Compound, Symmetry, System, Method, Remark, Result
YScN2, C2/m, -, DFT (r2SCAN), -, harmonic average of the effective mass of holes over crystal directions 0.373 m_e
MgHfN2, I41/amd, "lithium replacing magnesium (LiMg), growth conditions giving the lowest defect formation energy", r2SCAN with HSE06 band edges, -, "formation energy (charge 0, Fermi level at VBM) 1.88 eV; formation energy (charge -1, Fermi level at VBM) 1.89 eV"
BaSbTeO6, P312, -, DFT (r2SCAN), -, V_zz at the Ba nucleus -8.55 ×10²¹ V/m²; asymmetry parameter η of the Ba EFG tensor 0.00; Ba NQCC (absolute value) 48.8 MHz; highest ν_NQR(Ba) 24.4 MHz; V_zz at the Sb nucleus 3.06 ×10²¹ V/m²; asymmetry parameter η of the Sb EFG tensor 0.00
LaPd7Zn5, Imm2, -, DFT (r2SCAN), -, V_zz at the La nucleus -4.99 ×10²¹ V/m²; asymmetry parameter η of the La EFG tensor 0.59; La NQCC (absolute value) 24.9 MHz; highest ν_NQR(La) 5.13 MHz
LaSeO3F, P-1, uniaxial strain ε = -1.5% along [001], DFT (PBEsol), -, "total energy per atom referenced to zero strain 1.877 meV/atom; σ (uniaxial, tension positive) -2.123 GPa"
CsCl-type KH, Pm-3m, -2.4% biaxial strain in the (001) plane, DFT (r2SCAN), doubtful, total energy per atom referenced to zero strain 3.907 meV/atom
C14H16CuN2O6, P21/c, -, r2SCAN+rVV10, -, atomic volume 9 Å3/atom
Sc3Nb, Pmm2, -, DFT (r2SCAN), -, shear modulus of elasticity 37.2 GPa; E 96.2 GPa; Poisson ratio (ν) 0.29; calculated density 4.23 g cm⁻³; bulk modulus of elasticity 77.9 GPa; universal elastic anisotropy index 0.06
NbRhSi, Pnma, -, DFT (r2SCAN), -, density of states at the Fermi level 0.19 per eV per atom
Hf2CuP, P21/m, -, DFT (r2SCAN), -, average imaginary part of the interband relative permittivity (800–2500 nm) 22
Ni2Mn3Ti(PO4)6, P1, -, hybrid DFT (HSE06), -, max. abs. magnetic moment per Mn atom (within atomic spheres) 3.30 μB; max. abs. magnetic moment per Ni atom (within atomic spheres) 1.76 μB
Rb3TlI4, I4/mmm, -, r2SCAN shifted to the HSE06 gap + spin-orbit coupling, -, n_⊥c (λ = 589 nm) 1.98; refractive index n in the crystallographic c direction at λ = 589 nm 1.94
ScIr2SiB, I4mm, -, DFT (r2SCAN), -, colour parameter L* 75; a* (CIELAB colour) -2; CIE b* 3; C* (CIELAB color) 3
Gd3(BO3)2F3, C2/c, -, DFT (r2SCAN), -, "pressure coefficient of the band gap dE_g/dP 43.9 meV/GPa; calculated slope of E_g versus the natural logarithm of volume -5.89 eV; calculated direct band gap deformation potential ∂E_g,dir/∂ln V -6.11 eV; logarithmic derivative of the magnetic moment with respect to volume 0.01; bulk modulus of elasticity 134 GPa"
HZO glass (Hf:Zr = 82:18), -, -, r2SCAN+rVV10, a learned potential made the glass, electronic dielectric constant 4.51; static dielectric constant 21.9
K2ScRuO6, Fm-3m, -, r2SCAN+rVV10, -, mean density of states in a window of roughly ±0.2 eV centred on E_F 0.379 states/eV per atom